When K2IrCuH6 [P-3m1] is calculated with r2SCAN, the formation energy relative to the convex hull is 22 meV per atom, the atomization energy per atom is 3.03 eV atom⁻¹, the ρ is 4.09 g/cc and the formation enthalpy with spin-orbit coupling is -0.352 eV atom⁻¹.